| Formula | Symmetry | Theory | Result |
|---|---|---|---|
| Sr2PdAu3Ge4 | P-4m2 | r2SCAN meta-GGA | ωp 4.95 eV; root-mean-square Fermi velocity 6.71 ×10⁵ m/s; figure of merit ρ0λ 14.3 ×10⁻¹⁶ Ω m²; minimum plasma energy ħω_p 3.55 eV; max. plasma freq. 5.53 eV; ρλ along the most favorable axis 11.4 ×10⁻¹⁶ Ω m² |
| tetragonal AlInRh₄Fe₂ | P4/mmm, no. 123 | r2SCAN meta-GGA | ωp 4.52 eV; root-mean-square Fermi velocity 5.09 ×10⁵ m/s; figure of merit ρ0λ 16.4 ×10⁻¹⁶ Ω m²; minimum plasma energy ħω_p 4.25 eV; max. plasma freq. 5.01 eV; ρλ along the most favorable axis 12.8 ×10⁻¹⁶ Ω m² |
| cubic Pd₃SrB | Pm3̄m, no. 221 | r2SCAN meta-GGA | ωp 3.87 eV; root-mean-square Fermi velocity 3.53 ×10⁵ m/s; figure of merit ρ0λ 12.8 ×10⁻¹⁶ Ω m² |
| orthorhombic Co₃Si | Pnma, no. 62 | r2SCAN meta-GGA | ωp 2.20 eV; root-mean-square Fermi velocity 1.82 ×10⁵ m/s; figure of merit ρ0λ 19.9 ×10⁻¹⁶ Ω m²; minimum plasma energy ħω_p 1.61 eV; max. plasma freq. 2.52 eV; ρλ along the most favorable axis 15.6 ×10⁻¹⁶ Ω m² |
| orthorhombic AgYb | Pnma, no. 62 | r2SCAN meta-GGA | ωp 3.56 eV; root-mean-square Fermi velocity 4.01 ×10⁵ m/s; figure of merit ρ0λ 16.4 ×10⁻¹⁶ Ω m²; minimum plasma energy ħω_p 3.11 eV; max. plasma freq. 4.03 eV; ρλ along the most favorable axis 12.6 ×10⁻¹⁶ Ω m² |
| trigonal ZnPt₂CaSi₂ | P3̄m1, no. 164 | r2SCAN meta-GGA | ωp 6.40 eV; root-mean-square Fermi velocity 9.96 ×10⁵ m/s; figure of merit ρ0λ 12.4 ×10⁻¹⁶ Ω m²; minimum plasma energy ħω_p 2.04 eV; max. plasma freq. 7.70 eV; ρλ along the most favorable axis 8.67 ×10⁻¹⁶ Ω m² |
| orthorhombic InAg₅Ca₆ | Cmmm, no. 65 | r2SCAN meta-GGA | ωp 4.49 eV; root-mean-square Fermi velocity 5.42 ×10⁵ m/s; figure of merit ρ0λ 14.6 ×10⁻¹⁶ Ω m²; minimum plasma energy ħω_p 3.97 eV; max. plasma freq. 5.23 eV; ρλ along the most favorable axis 11.9 ×10⁻¹⁶ Ω m² |
| monoclinic TiHf₂Ca₃As₆ | C2/m, no. 12 | r2SCAN meta-GGA | ωp 2.22 eV; root-mean-square Fermi velocity 5.48 ×10⁵ m/s; figure of merit ρ0λ 56.3 ×10⁻¹⁶ Ω m²; minimum plasma energy ħω_p 1.87 eV; max. plasma freq. 2.39 eV; ρλ along the most favorable axis 48.9 ×10⁻¹⁶ Ω m² |
| monoclinic TlAu₂Ba₆I₃ | C2/m, no. 12 | r2SCAN+rVV10 | ωp 1.42 eV; root-mean-square Fermi velocity 2.79 ×10⁵ m/s; figure of merit ρ0λ 73.6 ×10⁻¹⁶ Ω m²; minimum plasma energy ħω_p 0.65 eV; max. plasma freq. 1.73 eV; ρλ along the most favorable axis 48.9 ×10⁻¹⁶ Ω m² |
| orthorhombic Zn₅Au₂Ba | Immm, no. 71 | r2SCAN meta-GGA | ωp 5.37 eV; root-mean-square Fermi velocity 7.31 ×10⁵ m/s; figure of merit ρ0λ 13.3 ×10⁻¹⁶ Ω m²; minimum plasma energy ħω_p 4.74 eV; max. plasma freq. 6.00 eV; ρλ along the most favorable axis 10.4 ×10⁻¹⁶ Ω m² |
| tetragonal BiSn₂Sr | P4/mmm, no. 123 | r2SCAN+rVV10 | ωp 6.93 eV; root-mean-square Fermi velocity 9.56 ×10⁵ m/s; figure of merit ρ0λ 10.7 ×10⁻¹⁶ Ω m²; minimum plasma energy ħω_p 6.30 eV; max. plasma freq. 8.06 eV; ρλ along the most favorable axis 8.32 ×10⁻¹⁶ Ω m² |
| orthorhombic Bi₃Pd₃Sr₂ | Immm, no. 71 | r2SCAN+rVV10 | ωp 3.36 eV; root-mean-square Fermi velocity 5.97 ×10⁵ m/s; figure of merit ρ0λ 28.9 ×10⁻¹⁶ Ω m²; minimum plasma energy ħω_p 2.92 eV; max. plasma freq. 3.67 eV; ρλ along the most favorable axis 23.7 ×10⁻¹⁶ Ω m² |
| tetragonal Al₄AuAg₃La₂ | P4̄m2, no. 115 | r2SCAN meta-GGA | ωp 4.68 eV; root-mean-square Fermi velocity 5.54 ×10⁵ m/s; figure of merit ρ0λ 13.4 ×10⁻¹⁶ Ω m²; minimum plasma energy ħω_p 3.73 eV; max. plasma freq. 5.09 eV; ρλ along the most favorable axis 11.4 ×10⁻¹⁶ Ω m² |
| orthorhombic In₅Ag₃La₂ | Cmc2₁, no. 36 | r2SCAN meta-GGA | ωp 2.98 eV; root-mean-square Fermi velocity 4.49 ×10⁵ m/s; figure of merit ρ0λ 26.7 ×10⁻¹⁶ Ω m²; minimum plasma energy ħω_p 1.87 eV; max. plasma freq. 3.69 eV; ρλ along the most favorable axis 18.1 ×10⁻¹⁶ Ω m² |
| monoclinic Pt₂Ca₃P₄ | C2/m, no. 12 | r2SCAN meta-GGA | ωp 3.61 eV; root-mean-square Fermi velocity 5.30 ×10⁵ m/s; figure of merit ρ0λ 23.3 ×10⁻¹⁶ Ω m²; minimum plasma energy ħω_p 1.84 eV; max. plasma freq. 5.04 eV; ρλ along the most favorable axis 13.9 ×10⁻¹⁶ Ω m² |
| monoclinic Ta₂Ti₄Ge₃C₃ | C2/c, no. 15 | r2SCAN meta-GGA | ωp 4.68 eV; root-mean-square Fermi velocity 5.45 ×10⁵ m/s; figure of merit ρ0λ 13.1 ×10⁻¹⁶ Ω m²; minimum plasma energy ħω_p 3.69 eV; max. plasma freq. 5.11 eV; ρλ along the most favorable axis 11.5 ×10⁻¹⁶ Ω m² |
| tetragonal Au₂MgY₂ | P4/mbm, no. 127 | r2SCAN meta-GGA | ωp 4.18 eV; root-mean-square Fermi velocity 4.10 ×10⁵ m/s; figure of merit ρ0λ 13.1 ×10⁻¹⁶ Ω m²; minimum plasma energy ħω_p 4.04 eV; max. plasma freq. 4.44 eV; ρλ along the most favorable axis 9.73 ×10⁻¹⁶ Ω m² |
| Mg2Co3Zn | R-3m | r2SCAN meta-GGA | ωp 4.99 eV; root-mean-square Fermi velocity 5.03 ×10⁵ m/s; figure of merit ρ0λ 11.8 ×10⁻¹⁶ Ω m²; minimum plasma energy ħω_p 4.96 eV; max. plasma freq. 5.05 eV; ρλ along the most favorable axis 10.8 ×10⁻¹⁶ Ω m² |
| trigonal Sn₂LaBa₃O₉ | P3̄m1, no. 164 | r2SCAN meta-GGA | ωp 0.90 eV; root-mean-square Fermi velocity 0.99 ×10⁵ m/s; figure of merit ρ0λ 64.8 ×10⁻¹⁶ Ω m²; minimum plasma energy ħω_p 0.72 eV; max. plasma freq. 0.98 eV; ρλ along the most favorable axis 56.0 ×10⁻¹⁶ Ω m² |
| tetragonal IrCoYGe₂ | I4̄m2, no. 119 | r2SCAN meta-GGA | ωp 3.54 eV; root-mean-square Fermi velocity 4.00 ×10⁵ m/s; figure of merit ρ0λ 18.3 ×10⁻¹⁶ Ω m²; minimum plasma energy ħω_p 2.98 eV; max. plasma freq. 4.46 eV; ρλ along the most favorable axis 12.9 ×10⁻¹⁶ Ω m² |
| Ac2Al2Ge | Cmcm | r2SCAN meta-GGA | ωp 2.55 eV; root-mean-square Fermi velocity 4.10 ×10⁵ m/s; figure of merit ρ0λ 32.4 ×10⁻¹⁶ Ω m²; minimum plasma energy ħω_p 0.93 eV; max. plasma freq. 3.59 eV; ρλ along the most favorable axis 16.4 ×10⁻¹⁶ Ω m² |
| monoclinic ReLiBr₆ | C2/m, no. 12 | r2SCAN+rVV10 | ωp 1.18 eV; root-mean-square Fermi velocity 1.82 ×10⁵ m/s; figure of merit ρ0λ 71.7 ×10⁻¹⁶ Ω m²; minimum plasma energy ħω_p 0.58 eV; max. plasma freq. 1.71 eV; ρλ along the most favorable axis 36.5 ×10⁻¹⁶ Ω m² |
| hexagonal Al₃Rh₂Y | P6/mmm, no. 191 | r2SCAN meta-GGA | ωp 4.76 eV; root-mean-square Fermi velocity 5.07 ×10⁵ m/s; figure of merit ρ0λ 12.3 ×10⁻¹⁶ Ω m²; minimum plasma energy ħω_p 3.81 eV; max. plasma freq. 6.23 eV; ρλ along the most favorable axis 8.29 ×10⁻¹⁶ Ω m² |
| orthorhombic GaNb₆C₄ | Cmcm, no. 63 | r2SCAN meta-GGA | ωp 3.02 eV; root-mean-square Fermi velocity 3.63 ×10⁵ m/s; figure of merit ρ0λ 21.3 ×10⁻¹⁶ Ω m²; minimum plasma energy ħω_p 2.63 eV; max. plasma freq. 3.22 eV; ρλ along the most favorable axis 18.7 ×10⁻¹⁶ Ω m² |